{"formula": "Sc2Zr3In3", "sg": "Pmmm", "xc": "r2SCAN meta-GGA", "DOS at the Fermi level [per eV per atom]": 0.84}
{"formula": "Co2SnAs", "sg": "P2_1/c", "xc": "r2SCAN meta-GGA", "DOS at the Fermi level [per eV per atom]": 0.099}
{"formula": "Zr4InC3", "sg": "P6_3/mmc", "xc": "r2SCAN meta-GGA", "DOS at the Fermi level [per eV per atom]": 0.21}
{"formula": "Ce2AgBr8", "sg": "C2/m", "xc": "r²SCAN+rVV10", "DOS at the Fermi level [per eV per atom]": 0.91}
{"formula": "Sc2AgZn2", "sg": "P4/mbm", "xc": "r2SCAN meta-GGA", "DOS at the Fermi level [per eV per atom]": 0.78}
{"formula": "NbV5Ru4", "sg": "P4/mmm", "xc": "r2SCAN meta-GGA", "DOS at the Fermi level [per eV per atom]": 0.86}
{"formula": "Hf4Cu2AsP", "sg": "Pm", "xc": "r2SCAN meta-GGA", "DOS at the Fermi level [per eV per atom]": 0.51}
{"formula": "La5Ga2Bi", "sg": "I4/mcm", "xc": "r2SCAN meta-GGA", "DOS at the Fermi level [per eV per atom]": 0.71}